DFT results

| Crystal | Symmetry | Case | Functional | Remark | Result |
|---|---|---|---|---|---|
| orthorhombic Tl2PbCu(NO2)6 | Fmmm | - | r2SCAN | - | ΔE_hull 130 meV atom⁻¹; cohesive energy 3.79 eV atom⁻¹; density 5.18 g cm⁻³; heat of formation with spin-orbit effects included -0.406 eV atom⁻¹ |
| tetragonal HgTlAt | P4/nmm | - | r2SCAN+rVV10 | - | valence-band hole effective mass within the ab plane 0.32 m_0 |
| hexagonal HfPdGa | P-62c | - | r2SCAN | - | phonon energy at which the cumulative resistivity at 77 K reaches 50% of its total 6.2 meV |
| cesium tellurium bromide (111) on top of Bi2Te2Se(0001) | - | - | r2SCAN+rVV10 | - | work of separation 0.22 J/m²; shortest interatomic distance across the interface 3.77 Å; interface dipole barrier -0.19 eV |
| cubic SrPo | Fm-3m | - | r2SCAN+rVV10 shifted to the HSE06 gap | - | refractive index in the long-wavelength limit 2.53; high-frequency relative permittivity 6.40; refractive index at 589 nm 2.83; direct absorption edge (α = 1 μm⁻¹) 2.45 eV; theoretical offset of the absorption onset above the band gap 0.24 eV; direct absorption edge (α = 10 μm⁻¹) 2.87 eV |
| amorphous Si52C48 at 2.292 g/cm³ | - | - | r2SCAN | a learned potential made the glass | dielectric constant κ (static) 12.517 |
| rhombohedral LaAu9Sn2 | R-3m | - | r2SCAN | - | Fermi-level DOS projected onto La 5d orbitals (per eV per La atom) 0.98; Fermi-level DOS projected onto La 4f orbitals (per eV per La atom) 0.11; Fermi-level DOS projected onto Au 5d orbitals (per eV per Au atom) 0.11; Fermi-level DOS projected onto Sn 5s orbitals (per eV per Sn atom) 0.095; Fermi-level DOS projected onto Sn 5p orbitals (per eV per Sn atom) 0.60 |
| Ca2CuZn3Ge4 | P-4m2 | - | r2SCAN | - | DOS at the Fermi level 0.24 per eV per atom |
| monoclinic Sr3CuMnO6 | C2/c | - | HSE06 | - | theoretical band-gap energy 3.63 eV |
| ditungsten carbide (111) on top of Sr3SiO(010) | - | - | r2SCAN+rVV10 | - | shortest interatomic distance across the interface 1.89 Å; interface dipole barrier 1.85 eV |
| C23H16O | P-1 | - | r2SCAN+rVV10 | - | electric field gradient (EFG) V_zz at oxygen nuclei -18.1 ×10²¹ V/m²; asymmetry parameter of the electric field gradient at O 0.28; size of the O NMR quadrupolar coupling C_Q 11.2 MHz; highest nuclear quadrupole resonance frequency of oxygen 3.31 MHz |
| cubic In5S8 | F-43m | - | r2SCAN | - | absorptive part of the interband relative permittivity at 3 eV 1.6; absorptive part of the interband relative permittivity at 5 eV 8.4 |
| c-BN(110) with a Nb3Rh overlayer | - | - | r2SCAN with HSE06 band edges | this method failed its lab check | Schottky barrier to the conduction band 2.81 eV; Schottky barrier to the valence band 2.98 eV |
| BrCl | Cmcm | holes | r2SCAN + spin-orbit coupling | - | thermoelectric power (TEP) at 600 K with doping of 1e+18 per cubic centimetre 731 μV K⁻¹; thermoelectric power (TEP) at 600 K with doping of 1e+19 per cubic centimetre 533 μV K⁻¹; thermoelectric power (TEP) at 600 K with doping of 1e+20 per cubic centimetre 336 μV K⁻¹; thermoelectric power (TEP) at 600 K with doping of 1e+21 per cubic centimetre 158 μV K⁻¹ |
| hexagonal Li2O2 | P63/mmc | - | rev-vdW-DF2 | - | total magnetic moment per atom 0.00 μB/atom |
| AgBO2 | I-42d | holes | r2SCAN + spin-orbit coupling | - | maximum PF/τ at 300 K 25 ×10¹⁰ W/(m K² s); maximum PF/τ at 600 K 41 ×10¹⁰ W/(m K² s); maximum PF/τ at 900 K 41 ×10¹⁰ W/(m K² s) |
| CaSn2Te3 | Immm | - | r2SCAN+rVV10 | - | root-mean-square displacement of Ca along one axis at 298 K 0.114 Å; root-mean-square displacement of Sn along one axis at 298 K 0.137 Å; root-mean-square displacement of Te along one axis at 298 K 0.107 Å |
| hexagonal YPdSn | P-62m | Mössbauer hyperfine parameters of 119Sn | r2SCAN | - | chemical isomer shift of tin relative to SnO2 or CaSnO3 1.69 mm/s; quadrupolar splitting for Sn -0.82 mm/s; electric field gradient (EFG) V_zz at tin nuclei 9.48 ×10²¹ V/m²; asymmetry parameter of the electric field gradient at Sn 0.51 |
| wurtzite AlN | - | complex of substitutional B on the Al site and a vacant Al site | HSE06 | B_Al–v_Al(+3) can rearrange into a lower defect; the host may rearrange around B_Al–v_Al(+3); B_Al–v_Al can rearrange into a lower defect; v_Al can rearrange into a lower defect | binding energy for p-type limit, E_F = E_v (isolated defects minus complex) 0.53 eV |
| amorphous B13Fe73Si7Zr7 alloy | - | - | r2SCAN | a learned potential made the glass | density 7.136 g cm⁻³; per-atom formation energy -0.029 eV atom⁻¹ |
| rhombohedral KNaLiSb | R3m | - | PBEsol | doubtful: the gap is so narrow that the bands may be inverted | hole effective mass m_h* harmonically averaged over directions 0.494 m_0 |
| TiTe4 | P4/mcc | - | r2SCAN | - | phonon energy at which the cumulative resistivity at 77 K reaches 50% of its total 8.6 meV |
| orthorhombic CuPtRhS4 | Imma | - | r2SCAN | - | occupation n_3p per S atom 4.5; occupied S 3p band centre relative to the VBM -4.00 eV |
| cubic TiPo3O8 | Ia-3 | - | HSEsol | - | theoretical band-gap energy 4.22 eV |